DFT results

Q: What does DFT-r2SCAN give for Mg2VRh3 [P4/mmm]?
A: The net spin moment is 0.00 μ_B/atom.